Ge₃Si₂Sn [Imm2] was studied in DFT-r2SCAN, where its lowest ω_opt(Γ) (< 0 if imaginary) equals 74.53 1/cm, its Tr(κ_L)/3 at 300 K equals 34.81 W m⁻¹ K⁻¹ and its mean phonon thermal conductivity κ_ph at 300 K, excluding phonon-isotope scattering equals 41.73 W m⁻¹ K⁻¹.

Within PET-MAD-S 1.6+D3(BJ) (machine-learned potential), BaSSe₂ [Cc] (remark: doubtful: it relaxed to a cell whose proportions differ from the given one's by over 8%) is found to have a lowest ω_opt(Γ) (< 0 if imaginary) of 31.71 1/cm.

wurtzite GaN [P6₃mc] was studied in DFT-PBEsol, where its lowest ω_opt(Γ) (< 0 if imaginary) equals 136.4 1/cm, its ε_∞ (isotropic average) equals 5.901, its orientationally averaged refractive index in the long-wavelength limit equals 2.429 and its Δn (n_e − n_o) equals 0.038. Experiment gives GaN (P63mc) an electronic permittivity of 5.4 (wurtzite) and a refractive index of 2.3 (wurtzite, infrared).

Within MACE-MPA-0 (machine-learned potential), AlSeTi [P4/nmm] (lattice fixed to that of ZrAlSe) is found to have a lowest ω_opt(Γ) (< 0 if imaginary) of 101.2 1/cm.

GeS₄Sc₂ [R3̄m] was studied in MACE-MPA-0+D3(BJ) (machine-learned potential), where its lowest ω_opt(Γ) (< 0 if imaginary) equals 23.44 1/cm.

Br₂Cl₄InLiNa₂ [P1] (under uniaxial strain of +1.6% in the [100] direction) was studied in DFT-r2SCAN, where its lowest ω_opt(Γ) (< 0 if imaginary) equals 50.63 1/cm, its ε_∞ (isotropic average) equals 2.719 and its orientationally averaged refractive index in the long-wavelength limit equals 1.649.

Within DFT (LDA), RbNa2SbO4 [I-42m] is found to have a lowest ω_opt(Γ) (< 0 if imaginary) of 111.3 1/cm, an ε_∞ (isotropic average) of 3.003, an orientationally averaged refractive index in the long-wavelength limit of 1.733 and a Δn (n_e − n_o) of 0.022.

MnNi₄Pd₂Pt [P4/mmm] was studied in DFT (LDA), where its lowest ω_opt(Γ) (< 0 if imaginary) equals 112.4 1/cm.

Fe2P-type GePd₂ (+2% biaxial strain parallel to (0001)) was studied in DFT-PBEsol, where its lowest ω_opt(Γ) (< 0 if imaginary) equals 64.39 1/cm.

Ga₂STe₃Tl₂ [P3m1] was studied in DFT (LDA), where its lowest ω_opt(Γ) (< 0 if imaginary) equals 17.46 1/cm.

Within DFT-PBEsol, CTi2 [P-3m1] is found to have a lowest ω_opt(Γ) (< 0 if imaginary) of 257.7 1/cm.

ZnTiO3 [Pnma] (on the lattice of ZnZrO3) was studied in DFT-PBEsol, where its lowest ω_opt(Γ) (< 0 if imaginary) equals -234.1 1/cm and its orientationally averaged refractive index in the long-wavelength limit equals 2.678.